DFT results

r²SCAN predicts that CrPd9Te2 [P4/mmm] has a unit cell volume of 193.0 Å³ and a number of atoms in the cell of 12.

PBEsol predicts that Li2CuNbO4 [P-6m2] has a unit cell volume of 90.81 Å³ and a number of atoms in the cell of 8.

MACE-MPA-0 (machine-learned potential) predicts that B2Al2N3As [Cmm2] has a volume of the conventional unit cell (Z = 2) of 168.8 Å³.

r²SCAN predicts that BaCdZnP2 [P3m1] has a unit-cell volume of 120.3 Å³, a number of atoms in the cell of 5 and a volume per atom of 24.07 Å³.

r2SCAN+rVV10 gives TiPtSeSTe2 [P1] a volume of the unit cell (Z = 2) of 283.5 Å³.

PBEsol+D3 predicts that Cu2GaAlTe4 [I-4] has a cell volume V of 428.5 Å³ and a number of formula units Z of 2.

r²SCAN gives AgCuGa2TeS3 [Cm] a unit cell volume (16 atoms) of 350.0 Å³ and a volume per atom of 21.87 Å³.

r2SCAN+D4 predicts that HfZrO2(TeO3)2 [P21] has a unit cell volume of 307.9 Å³ and a number of formula units Z of 2.

PBEsol gives SrLi3 [Fm-3m] a unit cell volume (16 atoms) of 472.8 Å³ and a volume per atom of 29.55 Å³.

r²SCAN gives ThRuTe [F-43m] a cell volume of 298.2 Å³ and a number of atoms in the cell of 12.

HSE06 gives zircon-type scandium arsenate [I41/amd] a volume of the conventional unit cell of 276.5 Å³ and a number of formula units Z of 4.

r²SCAN predicts that LuMnRh2 [Fm-3m] has a volume of the conventional unit cell (Z = 4) of 260.0 Å³.